## ZrV₄IrGa₂ (space group I4/mmm, No. 139)
HSEsol results
remark: doubtful: it includes the strain energy of another functional's geometry
energy of mixing from Zr5IrGa2 and V5IrGa2 in the I4/mmm structure: 135.6 meV/atom

## Sr₃Ag₉Al₂ (space group Immm, No. 71)
r²SCAN results
absorption of a small sphere in water (400 to 700 nm): 27 μm²/μm³
absorption of a small sphere in water (700 to 1350 nm): 3.8 μm²/μm³

## NbW₃ (space group Immm, No. 71)
r²SCAN results
elastic constant (C11): 489 GPa
elastic constant (C12): 177 GPa
elastic constant (C13): 177 GPa
elastic constant (C22): 447 GPa
elastic constant (C23): 222 GPa
elastic constant (C33): 443 GPa

## ScAuZn (space group P6̄2m, No. 189)
r²SCAN results
field gradient Vzz (Sc): 1.36 ×10²¹ V/m²
field gradient's asymmetry (Sc): 0.83
quadrupole coupling size (Sc): 7.21 MHz
highest NQR line (Sc): 1.43 MHz
field gradient's asymmetry (Zn): 1

## Hg₂TeBr₃ (space group P2₁/c, No. 14)
r2SCAN and r2SCAN+rVV10 results
highest polar longitudinal frequency: 190 cm-1

## BaNi3Al2 (space group P6/mmm)
r²SCAN results
permittivity at 633 nm (ε1): -7.3
permittivity at 633 nm (ε2): 9.2

## a-Nb₀.₇₅Ti₀.₂₅O₂.₃₈
r2SCAN with HSE06's shift results
remark: a learned potential made the glass
calculated Tauc gap: 4.14 eV
refractive index at 633 nm: 2.199

## SrP(101̄0) [P6̄2m] on NaHoS₂(101̄4) [R3̄m]
r2SCAN+rVV10 results
work of separation: 1.15 J/m²
shortest distance across: 2.85 Å
interface dipole: -0.972 eV